First-principles data

r²SCAN+U predicts that MgCoSi2O6 [C2/c] has an energy above hull of 20 meV/atom and a density of 3.82 g/cm³. r²SCAN+rVV10 predicts that Ag2HgSI2 [Cmc21] has a highest phonon frequency of 355 cm-1, a highest longitudinal phonon frequency at gamma of 355 cm-1, a mean phonon frequency of 104 cm-1, a Debye temperature of the mean phonon frequency of 200 K, a widest phonon gap of 93 cm-1 and a zero point energy of 19.3 meV/atom. r2SCAN predicts that La3YS6 [P3m1] has a lowest optical phonon at the zone centre (negative if imaginary) of 53.61 cm⁻¹. r²SCAN+U gives monoclinic NaUF5 [P2_1/c] a site moments (U) of 1.63 μB. r²SCAN with HSE06 band edges predicts that Sc on Ag's site in delafossite AgScO2 [R-3m] has a transition level above valence band (+2/+1) of 2.00 eV, a transition level below conduction band (+2/+1) of 1.52 eV, a transition level above valence band (+1/0) of 2.49 eV, a transition level below conduction band (+1/0) of 1.02 eV, a transition level above valence band (0/-1) of 3.38 eV and a transition level below conduction band (0/-1) of 0.13 eV. r2SCAN predicts that rhombohedral Sc4AgZn3 [R-3m] has a volume of 19 Å³/atom. r2SCAN predicts that orthorhombic Mn3GeN [Cmcm] has an electrons per atom (filled shells, Mn 3d) of 5.5, a band centre from the Fermi level (filled shells, Mn 3d) of -3.22 eV, an electrons per atom (filled shells, Ge 4s) of 1.6, a band centre from the Fermi level (filled shells, Ge 4s) of -9.42 eV, an electrons per atom (filled shells, Ge 4p) of 3.4 and a band centre from the Fermi level (filled shells, Ge 4p) of -3.66 eV. r²SCANh predicts that monoclinic CaGa4O7 [C2/c] has a calculated least direct gap of 4.26 eV, a calculated band gap with spin-orbit coupling of 4.26 eV, a density of 4.44 g/cm³ and an energy above competing phases of -3 meV/atom. PBEsol+SOC gives tetragonal LiFeI4 [I-4] a magnetic moment of 0.0 μB/atom. r²SCAN+rVV10 predicts that triclinic BaAg2SiTe3Se [P1] has an electron mass (at 12° from [110]) of 0.31 m_e, an electron mass (at 19° from [101]) of 0.43 m_e and an electron mass (at 10° from [1−1−1]) of 0.52 m_e. r2SCAN gives Fe3Sb [Fm-3m] a unscreened plasma energy of free electrons of 5.65 eV, a lowest plasmon of 19.84 eV, a plasmonic quality −ε1/ε2 at 633 nm of 0.21, a sunlight absorbed by an opaque piece of 41 %, a daylight through a 10 nm film of 29 % and a mean interband ε2 from 800 to 2500 nm of 13. r²SCAN+rVV10 predicts that amorphous IGO (In:Ga = 75:25) (remark: a learned potential made the glass) has a mean Born charge (Ga) of 2.95 e, a mean Born charge (In) of 3.26 e and a mean Born charge (O) of -2.12 e.